DFT results

Task: estimate the r2SCAN+U result for Li2Ni3SbO8 (No. 148).
Answer: effective mass of electrons in the (001) plane 5.8 mₑ and me* along c 5.5 mₑ

Task: estimate the r2SCAN+U result for NaMnBrF2 (No. 11).
Answer: me* along b 0.41 mₑ, electron effective mass at 4° from [10−1] 0.43 mₑ and electron effective mass at 16° from [101] 0.44 mₑ